[r2SCAN meta-GGA] Tm3Co2Si3 (Cmcm) (remark: 4f moments left out): net magnetic moment = 0.00 μB per formula unit
[r2SCAN meta-GGA] Mn2NiGe (P4/mmm): net magnetic moment = 0.00 μB/formula unit
[r2SCAN meta-GGA] Cs4Mn3HgF12 (R-3m) (remark: another spin order may be lower): total magnetic moment per formula unit = 5.0 μB
[r2SCAN meta-GGA] Li9Hg (P4/mmm): magnetic moment per formula unit = 0.00 μB